DFT results

Calculations on Ba in a 10 nm thick Ga20In16N36 layer with HSE06 multiphonon and radiative capture coefficients in Shockley-Read-Hall statistics yield a base-10 logarithm of the SRH lifetime τ_SRH of -9.45 s. With VASP (HSE06 on PBE+U geometries), we obtain for Hg in a 10 nm thick Ga21In15N36 layer a base-10 logarithm of the SRH lifetime τ_SRH of -4.39 s.